* HfGa2-type Al2Ti, point defect Mn(Al) (next to 8 Al and 4 Ti), 1 in 16: GGA-PBEsol D(E) averaged from about 0.4 eV below to about 0.4 eV above E_F 0.543 states/eV per atom, spin polarization ratio near the Fermi energy -3.15 %, M_tot per cell 2.06 Bohr magnetons, largest local magnetic moment (spin contribution) 2.293 Bohr magnetons